DFT results

compound, space group, functional, result
monoclinic CoPtSb6, "C2/m, no. 12", r2SCAN+rVV10, maximum ρλ over the transport axes 34.2 ×10⁻¹⁶ Ω m²; transport spin polarization P_t 74 %
SrMgNi2In4, Amm2, r²SCAN, maximum ρλ over the transport axes 21.9 ×10⁻¹⁶ Ω m²